First-principles data

When ScTaNi2Sn2 (space group R3m) is calculated with r2SCAN, the single-crystal elastic constant C11 is 242 GPa, the single-crystal elastic constant C12 is 80.8 GPa, the single-crystal elastic constant C13 is 79.7 GPa, the single-crystal elastic constant C33 is 227 GPa, the single-crystal elastic constant C44 is 84.8 GPa and the single-crystal elastic constant C14 is 5.4 GPa.

When tetragonal TaTiY₂Si₂ (space group P-4m2) is calculated with r2SCAN, the single-crystal elastic constant C11 is 156 GPa, the single-crystal elastic constant C12 is 96.1 GPa, the single-crystal elastic constant C13 is 60.0 GPa, the single-crystal elastic constant C33 is 174 GPa, the single-crystal elastic constant C44 is 68.5 GPa and the single-crystal elastic constant C66 is 90.5 GPa.

When cubic ReTbBa₂O₆ (space group Fm-3m) is calculated with r2SCAN, the single-crystal elastic constant C11 is 267 GPa, the single-crystal elastic constant C12 is 99.7 GPa and the single-crystal elastic constant C44 is 59.6 GPa.

When GaSeS (space group P1) is calculated with r²SCAN+rVV10, the single-crystal elastic constant C45 is -1.7 GPa, the single-crystal elastic constant C46 is -5.1 GPa and the single-crystal elastic constant C56 is -8.6 GPa.

When orthorhombic AlZnY₃ (space group Cmcm) is calculated with r2SCAN, the single-crystal elastic constant C11 is 116 GPa, the single-crystal elastic constant C12 is 45.7 GPa, the single-crystal elastic constant C13 is 18.5 GPa, the single-crystal elastic constant C22 is 79.4 GPa, the single-crystal elastic constant C23 is 44.1 GPa and the single-crystal elastic constant C33 is 111 GPa.

When La2CCl (space group R-3m) is calculated with r2SCAN, the single-crystal elastic constant C11 is 116 GPa, the single-crystal elastic constant C12 is 39.6 GPa, the single-crystal elastic constant C13 is 49.9 GPa, the single-crystal elastic constant C33 is 99.1 GPa, the single-crystal elastic constant C44 is 41.4 GPa and the single-crystal elastic constant C14 is 15.8 GPa.

We ran r2SCAN on orthorhombic Ti₅Te (space group Cmmm) and found that its single-crystal elastic constant C11 is 130 GPa, its single-crystal elastic constant C12 is 75.2 GPa, its single-crystal elastic constant C13 is 120 GPa, its single-crystal elastic constant C22 is 183 GPa, its single-crystal elastic constant C23 is 65.1 GPa and its single-crystal elastic constant C33 is 133 GPa.

When orthorhombic Ag₆Ba₅ (space group Cmmm) is calculated with r2SCAN, the single-crystal elastic constant C11 is 43.1 GPa, the single-crystal elastic constant C12 is 19.0 GPa, the single-crystal elastic constant C13 is 19.3 GPa, the single-crystal elastic constant C22 is 30.7 GPa, the single-crystal elastic constant C23 is 16.4 GPa and the single-crystal elastic constant C33 is 37.6 GPa.

When monoclinic EuCsAsS₃ (space group P2₁/c) is calculated with r²SCAN+rVV10, the single-crystal elastic constant C44 is 14.9 GPa, the single-crystal elastic constant C55 is 10.0 GPa, the single-crystal elastic constant C66 is 14.2 GPa, the single-crystal elastic constant C15 is -2.2 GPa, the single-crystal elastic constant C25 is 1.3 GPa and the single-crystal elastic constant C35 is -6.0 GPa.

We ran r2SCAN on monoclinic RhNiY₄ (space group C2/c) (remark: elastically unstable) and found that its single-crystal elastic constant C46 is 4.3 GPa.

We ran r2SCAN on monoclinic PtMn₂Sr₈N₈ (space group C2/m) and found that its single-crystal elastic constant C46 is -0.6 GPa.

When IrCu2 (space group C2/m) is calculated with r2SCAN, the single-crystal elastic constant C44 is 114 GPa, the single-crystal elastic constant C55 is 59.6 GPa, the single-crystal elastic constant C66 is 87.7 GPa, the single-crystal elastic constant C15 is -26.8 GPa, the single-crystal elastic constant C25 is -11.6 GPa and the single-crystal elastic constant C35 is 54.3 GPa.

When tetragonal GaVHf (space group P4/nmm) is calculated with r2SCAN, the single-crystal elastic constant C11 is 157 GPa, the single-crystal elastic constant C12 is 141 GPa, the single-crystal elastic constant C13 is 84.1 GPa, the single-crystal elastic constant C33 is 258 GPa, the single-crystal elastic constant C44 is 92.9 GPa and the single-crystal elastic constant C66 is 143 GPa.

We ran r2SCAN on Ti4In2CN (space group P-3m1) and found that its single-crystal elastic constant C11 is 288 GPa, its single-crystal elastic constant C12 is 81.1 GPa, its single-crystal elastic constant C13 is 71.0 GPa, its single-crystal elastic constant C33 is 274 GPa, its single-crystal elastic constant C44 is 99.6 GPa and its single-crystal elastic constant C14 is 2.3 GPa.

When hexagonal Al₃YC₃ (space group P6₃/mmc) is calculated with r2SCAN, the single-crystal elastic constant C11 is 365 GPa, the single-crystal elastic constant C12 is 83.6 GPa, the single-crystal elastic constant C13 is 68.5 GPa, the single-crystal elastic constant C33 is 338 GPa and the single-crystal elastic constant C44 is 155 GPa.

When hexagonal Al₂Pd₄ZrLa (space group P-6m2) is calculated with r2SCAN, the single-crystal elastic constant C11 is 180 GPa, the single-crystal elastic constant C12 is 106 GPa, the single-crystal elastic constant C13 is 81.9 GPa, the single-crystal elastic constant C33 is 153 GPa and the single-crystal elastic constant C44 is 27.0 GPa.